Calculated properties

When CuAlBr4 in I-4 (on the lattice of CuAlCl4) is calculated with r2SCAN, the lowest zone-center optical phonon frequency (negative if imaginary) is 62.74 cm⁻¹. When Al₂S₃ in C2/m is calculated with r2SCAN+D3(BJ), the lowest zone-center optical phonon frequency (negative if imaginary) is 72.60 cm⁻¹. When BaMg4La in F-43m is calculated with PBEsol, the lowest zone-center optical phonon frequency (negative if imaginary) is 70.94 cm⁻¹, the electron-phonon coupling constant λ is 0.523 and the mean free path le of conduction electrons at 300 K is 3.495 nm. We ran r2SCAN+D3(BJ) on HfSn₃S₃Se₅ in P3m1 (+1.5% uniaxial strain along [11-20], other dimensions held) and found that its lowest zone-center optical phonon frequency (negative if imaginary) is 13.99 cm⁻¹. When L10 NiFe (+0.5% biaxial strain in the (110) plane) is calculated with r2SCAN, the lowest zone-center optical phonon frequency (negative if imaginary) is 208.1 cm⁻¹. We ran r2SCAN+D3(BJ) on TlGaSSe in P63mc (+3.6% biaxial strain in the (0001) plane) and found that its lowest zone-center optical phonon frequency (negative if imaginary) is 18.31 cm⁻¹. When TaPd₂ in Cmcm (+1.6% biaxial strain in the (001) plane) is calculated with HSE06 (remark: doubtful), the lowest zone-center optical phonon frequency (negative if imaginary) is 18.81 cm⁻¹. When CsNaPH in P3m1 (at 2 GPa) is calculated with r2SCAN+D4, the lowest zone-center optical phonon frequency (negative if imaginary) is 104.2 cm⁻¹, the average ε∞ is 4.343 and the n∞ (orientational average) is 2.084. When ordered Sn₀.₂Si₀.₈ in R3̄m is calculated with PBEsol, the lowest zone-center optical phonon frequency (negative if imaginary) is 45.00 cm⁻¹, the lattice thermal conductivity at 300 K, averaged over x, y and z is 37.79 W m-1 K-1, the phonon thermal conductivity perpendicular to the c-axis at 300 K is 46.82 W m-1 K-1, the phonon thermal conductivity along the c-axis at 300 K is 19.72 W m-1 K-1 and the Tr(κL)/3 at 300 K with zero isotopic mass variance is 41.53 W m-1 K-1. We ran GFN1-xTB (tight binding) on Si₅Ge in P3m1 and found that its lowest zone-center optical phonon frequency (negative if imaginary) is 72.93 cm⁻¹. When WGe in P213 (-4.5% uniaxial strain along [111], other dimensions held) is calculated with SevenNet-l3i5 (machine-learned potential), the lowest zone-center optical phonon frequency (negative if imaginary) is 66.76 cm⁻¹. We ran PBEsol on Mg₃AsBr₃ in Pm and found that its lowest zone-center optical phonon frequency (negative if imaginary) is 33.39 cm⁻¹, its average ε∞ is 4.002 and its n∞ (orientational average) is 2.001. When BiScO₃ in R3̄ is calculated with HSE06+D3(BJ), the lowest zone-center optical phonon frequency (negative if imaginary) is 111.1 cm⁻¹. We ran PET-OMAD-S (machine-learned potential) on TaWSi₂C₄ in P3m1 and found that its lowest zone-center optical phonon frequency (negative if imaginary) is 80.32 cm⁻¹. When Ga4S4TeSe in Imm2 is calculated with r2SCAN, the lowest zone-center optical phonon frequency (negative if imaginary) is 54.11 cm⁻¹, the average ε∞ is 5.387 and the n∞ (orientational average) is 2.321. We ran PET-OMat-S (machine-learned potential) on ZnGa₂HfN₄ in I4̄2m and found that its lowest zone-center optical phonon frequency (negative if imaginary) is 152.9 cm⁻¹.